We ran an optimally tuned hybrid (PBE-based, with a spin-orbit correction) on melilite-type Sr$_{2}$ZnGe$_{2}$O$_{7}$ and found that its min. direct gap minus E$_{g}$ (optimally tuned hybrid DFT) is 0.00 eV.

We ran an optimally tuned hybrid (PBE-based) on alpha-Al$_{4}$SiC$_{4}$ and found that its min. direct gap minus E$_{g}$ (optimally tuned hybrid DFT) is 0.73 eV, its short-range HFX fraction α$_{SR}$ (tuned) is 26.1 % and its second central moment of the Wannier function used in the tuning procedure is 2.00 Å².

We ran an optimally tuned hybrid (PBE-based, with a spin-orbit correction) on tetragonal Ga$_{2}$SiTe (I$\bar{4}$2d, tetragonal) and found that its min. direct gap minus E$_{g}$ (optimally tuned hybrid DFT) is 0.17 eV.